{"formula": "Sr2NiHfS5", "sg": "Cmc21", "xc": "r2SCAN meta-GGA", "electron effective mass for density of states calculations [m0]": 2.5, "effective density of states in the conduction band at 300 K [cm^-3]": 1e+20, "energy separation to the next conduction band of the same spin [eV]": 0.00, "effective mass of holes [m0]": 0.73, "m*_DOS,h [m0]": 1.0, "VB effective density of states at 300 K [cm^-3]": 2.6e+19}